DFT results

compound, symmetry, theory, L*, CIELAB a*, CIELAB yellow-blue coordinate b*, chroma C*
TaIrAl2, P4/mmm, DFT (r2SCAN), 79, 2, 1, 2
SrGaZr2N4, Cmcm, DFT (r2SCAN), 57, -6, 3, 6
Y2ScGa2, P4/mbm, DFT (r2SCAN), 73, 11, 5, 12
Ba2AgZn4Al3, P-4m2, DFT (r2SCAN), 80, 2, 4, 4
NiSn2, Cmce, DFT (r2SCAN), 83, -1, 4, 5
Mg3RhCu, Cmcm, DFT (r2SCAN), 79, 3, -2, 4
TiTaNiAu, P4mm, DFT (r2SCAN), 80, 0.00, 0.00, 0.00
SrAuZn, C2/m, DFT (r2SCAN), 80, -1, -5, 5
La7Sn3, C2/m, DFT (r2SCAN), 79, 1, 3, 3
Mg2Sb, I4/mmm, DFT (r2SCAN), 75, 6, -2, 6
Ti4Fe3Cu, P4/mmm, DFT (r2SCAN), 76, 1, 2, 2
Ba2Au4Ge3Si, P-4m2, DFT (r2SCAN), 75, 3, 1, 3